Simulation summary

When K3Na3MgBr8 in R-3m is calculated with r²SCAN+rVV10, the calculated energy gap is 4.8 eV.

We ran Eliashberg theory (on r²SCAN's linear response, with PBEsol's spin-orbit correction) on HfZr2N3 in P-3m1 (spin-orbit: if heavy) and found that its superconducting critical temperature Tc from the isotropic Eliashberg equations is 13.3 K, its superconducting transition temperature from anisotropic Eliashberg theory in r2SCAN, including any correction for spin-orbit coupling is 14.0 K, its electron-phonon coupling constant is 0.86, its logarithmic moment ω_log of the Eliashberg spectral function at the r2SCAN level, after any spin-orbit correction is 27.4 meV, its linear specific heat coefficient γel (r2SCAN, incl. any SOC correction) is 8.31 mJ/(mol K²) and its clean-limit London penetration depth (r2SCAN, with any spin-orbit correction) is 33 nm.

When a Ba dopant on a K site (BaK) in KF·2H2O in Pmc21, no. 26 (at the allowed chemical potentials that minimize its formation energy) is calculated with r²SCAN+rVV10 with HSE06 band edges (remark: further charges may be stable), the E_form at the VBM (q = +1) is -3.00 eV.

We ran HSE on a Zr dopant on a Ge site (ZrGe) in melt-quenched amorphous Ge33.33O66.67 (mean value for the sites sampled) (remark: this method failed its lab check; a learned potential made the glass) and found that its donor level (0/+) above Ev is 0.47 eV and its donor level (0/+) below Ec is 4.75 eV.